Within EAM (force field), monoclinic Al4Ag3CuMg4 (P2/m) is found to have a transverse wave speed c_T in a polycrystalline solid of 2.487 km s⁻¹ and a Debye temperature Θ_D from the average sound velocity of 315.8 K.

orthorhombic AuPtRhMg (Pmmm) was studied in HSE06, where its transverse wave speed c_T in a polycrystalline solid equals 2.098 km s⁻¹ and its Debye temperature Θ_D from the average sound velocity equals 281.8 K.

Within MACE-MPA-0 (machine-learned potential), Hf5ZrCu10 (I4mm) is found to have a transverse wave speed c_T in a polycrystalline solid of 1.940 km s⁻¹ and a Debye temperature Θ_D from the average sound velocity of 259.3 K.

Within PET-OMat-S (machine-learned potential), trigonal Ni7CoNb4 (P-3m1) is found to have a transverse wave speed c_T in a polycrystalline solid of 2.991 km s⁻¹ and a Debye temperature Θ_D from the average sound velocity of 424.3 K.

Cd6Se2TeS3 (P1) was studied in r2SCAN, where its transverse wave speed c_T in a polycrystalline solid equals 1.746 km s⁻¹ and its Debye temperature Θ_D from the average sound velocity equals 192.8 K.